DFT results

## Ag3 P6 Si3 Sn2 (#217)
r²SCAN results
gap slope with pressure: -30.5 meV/GPa
computed gap slope with log volume: 2.32 eV
computed least direct gap slope with log volume: 2.60 eV
hydrostatic bulk modulus: 76.2 GPa

## HgBeS2 (I-42d)
HSE06 results
computed least direct gap: 2.49 eV
computed band gap with spin-orbit coupling: 2.49 eV

## Ca1 Nb2 O21 P6 (#12)
r²SCAN results
mean electron mass: 1.70 electron masses

## intermetallic LaScZn2 (#123)
r²SCAN results
site moments (La): 0.20 μB
site moments (Sc): 0.06 μB

## As1 F6 H1 K2 (#1)
HSE06 results
computed band gap: 6.49 eV

## half-Heusler VCoSb
r²SCAN results
magnetisation: 0.24 T
spin polarisation at Fermi level: 100 %
measured: saturation moment per atom = 0.06 μB (C1b, annealed at 850 C, weak itinerant ferromagnet, static magnetization)

## neodymium nickel arsenide (NdNi2As2) (#129)
r²SCAN results
unscreened plasma energy of free electrons: 3.95 eV
least unscreened plasma energy over polarisations: 3.20 eV
lowest plasmon: 17.26 eV
sunlight absorbed by an opaque piece: 45 %
daylight through a 10 nm film: 26 %
width of hyperbolic range: 0.00 eV

## niobium metal (#70)
r²SCAN results
width of hyperbolic range: 0.00 eV
mean interband ε2 from 800 to 2500 nm: 32

## potassium strontium chloride (K6SrCl8) (#225)
r2SCAN+rVV10 shifted to the HSE06 gap results
onset of direct absorption at 10 per μm: 7.41 eV
direct absorption at 589 nm: 0.00 per μm
efficiency of an ideal solar cell 0.5 μm thick by direct absorption: 0.0 %

## intermetallic PdCuIn2 (#225)
RPA@r2SCAN results
energy of formation: -0.28 eV per atom

## Ba2Au7Ga12 (P-3)
r²SCAN results
volume: 20.2 Å³ per atom

## gold gallium telluride (AuGaTe2) (#72)
HSE06 results
computed band gap: 0.81 eV

## Ag1 Al2 As1 Te2 (#119), carriers: holes
PBEsol, with HSE06's band energies results
acoustic phonons' share of the holes' resistance, to the nearest 5%: 5 %
holes' density-of-states mass on HSE06's bands: 0.41 mₑ

## strontium magnesium tin chloride (SrMgSn2Cl8) (#10)
r2SCAN+rVV10 results
electron density of states mass: 1.8 m_e
effective density of conduction states at 300 K: 5.9e+19 per cm³
distance to the next conduction band: 0.33 eV
hole mass: 1.2 m_e
hole density of states mass: 1.7 m_e
effective density of valence states at 300 K: 5.6e+19 per cm³

## intermetallic Hf5Ru4Co(101) surface (#123), 12.5 Å slab
r²SCAN results
computed band gap: 0.00 eV

## bismuth aluminum sulfide (BiAlS3) (#14), at T = 300 K
r2SCAN+rVV10 results
lattice thermal conductivity within one 100 nm grain (a): 1.2 W/(m K)
lattice thermal conductivity within one 100 nm grain (b): 1.7 W/(m K)
lattice thermal conductivity within one 100 nm grain (c): 0.85 W/(m K)

## intermetallic TiVNi6 (#187)
r2SCAN + SOC results
orbital moments (spins along c, V): -0.016 μB

## Mn4Si2B (I4/mmm), (110) surface
r²SCAN results
surface energy: 1.49 J/m²

## intermetallic Ta2MnPt9 (#123)
r²SCAN results
mean Bader charge (Ta): 1.87 e
mean Bader charge (Mn): 1.09 e
mean Bader charge (Pt): -0.54 e

## Ac2O2S (P-3m1)
r2SCAN shifted to the HSE06 gap results
refractive index at 589 nm (across c): 2.15
refractive index at 589 nm (along c): 2.17

## EuHgSn (P63mc)
r²SCAN results
rms displacement along one axis at 0 K (Eu): 0.040 Å
rms displacement along one axis at 0 K (Hg): 0.040 Å
rms displacement along one axis at 0 K (Sn): 0.040 Å

## Mn3As (I-4)
r²SCAN results
bulk modulus: 66 GPa

## intermetallic MgTaOsIr (#216)
r²SCAN results
density: 15.98 g/cm³
cohesive energy: 6.77 eV/atom

## ErNi2Al3 (P6/mmm)
r²SCAN results
energy of formation: -0.70 eV per atom